| formula | symmetry | theory | remark | result |
|---|---|---|---|---|
| ScZr3Rh4 | Pmmm | r²SCAN | - | volume of the conventional unit cell (8 atoms) 139.4 Å³; volume per atom 17.42 Å³ |
| trigonal Pd$_{3}$Tl$_{3}$S$_{2}$ | P$\bar{3}$m1 | r²SCAN | - | volume of the conventional unit cell 223.7 Å³; number of atoms in the cell 8; volume per atom 27.96 Å³ |
| hexagonal KSc$_{3}$Se$_{4}$ | P6$_{3}$/mmc | r²SCAN | - | volume of the conventional unit cell (Z = 2) 369.4 Å³ |
| rhombohedral NbV$_{2}$S$_{3}$ | R32 | PBEsol | - | volume of the conventional unit cell (hexagonal axes) 245.9 Å³; number of atoms in the cell 18 |
| orthorhombic MgZrNi | Fmmm | r²SCAN | - | volume of the conventional unit cell 427.0 Å³; number of formula units Z 8 |
| orthorhombic Ba$_{3}$Ag$_{3}$Cd$_{8}$ | Immm | r²SCAN | - | volume of the conventional unit cell 756.0 Å³; number of formula units Z 2; volume per atom 27.00 Å³ |
| cubic lanthanum aluminium oxide | - | HSE06 | - | volume of the conventional unit cell (5 atoms) 53.85 Å³; volume per atom 10.77 Å³ |
| tetragonal NbPd | P4/mmm | PBEsol | doubtful: the cell isn't fully relaxed | volume of the conventional unit cell 31.42 Å³; number of formula units Z 1; volume per atom 15.71 Å³ |
| T1-pentamolybdenum trisilicide | - | PET-OMat (a learned potential that was trained on PBE), at its own relaxed structure and not DFT's | - | volume of the conventional unit cell (32 atoms) 460.5 Å³; volume per atom 14.39 Å³ |
| orthorhombic BaBiS$_{3}$ | Imma | HSE06 | - | volume of the conventional unit cell 557.5 Å³; number of atoms in the cell 20; volume per atom 27.87 Å³ |
| trigonal Ge$_{2}$SbAsSe$_{2}$ | P3m1 | r2SCAN+rVV10 | - | volume of the conventional unit cell 147.3 Å³; number of atoms in the cell 6 |
| rhombohedral Hf$_{2}$Nb$_{2}$Ge$_{3}$ | R$\bar{3}$m | r²SCAN | - | volume of the conventional unit cell (hexagonal axes, 21 atoms) 409.3 Å³ |
| B3 beryllium selenide | - | PET-MAD-S 1.6 (machine-learned potential) | - | volume of the conventional unit cell (8 atoms) 137.6 Å³ |
| Ta2SiC | P63/mmc | vdW-DF3-opt1 | - | volume of the conventional unit cell (8 atoms) 109.2 Å³; volume per atom 13.65 Å³ |
| orthorhombic Na$_{2}$PbSnS$_{4}$ | Pmn2$_{1}$ | r2SCAN+rVV10 | - | volume of the conventional unit cell (16 atoms) 423.7 Å³ |
| WZr2SnS8 | C2/m | PBE | - | volume of the conventional unit cell (Z = 2) 567.0 Å³; volume per atom 23.63 Å³ |
| orthorhombic TaWCo$_{3}$Ni$_{3}$ | Amm2 | r²SCAN | - | volume of the conventional unit cell 185.0 Å³; number of formula units Z 2; volume per atom 11.56 Å³ |
| cubic ZrCu$_{2}$Zn | Fm$\bar{3}$m | PBEsol | - | volume of the conventional unit cell (16 atoms) 230.1 Å³ |
| PaCo4In | F-43m | r²SCAN | - | volume of the conventional unit cell (24 atoms) 351.8 Å³ |
| trigonal CaMnTe$_{2}$ | P$\bar{3}$m1 | r2SCAN+rVV10 | - | volume of the conventional unit cell (4 atoms) 112.7 Å³; volume per atom 28.17 Å³ |
| tetragonal Hf$_{4}$NbC$_{5}$ | I4/m | HSE06 | - | volume of the conventional unit cell (20 atoms) 243.0 Å³ |
| orthorhombic MgRuCuZn | Pmmm | PBEsol | - | volume of the conventional unit cell 54.30 Å³; number of atoms in the cell 4; volume per atom 13.57 Å³ |
| half-Heusler TiPdSn | F-43m | r²SCAN | - | volume of the conventional unit cell 235.4 Å³; number of atoms in the cell 12 |
| trigonal BaSr$_{2}$MgSi$_{2}$O$_{8}$ | P$\bar{3}$m1 | rigid-ion Morse (force field) | - | volume of the conventional unit cell 190.3 Å³; number of formula units Z 1 |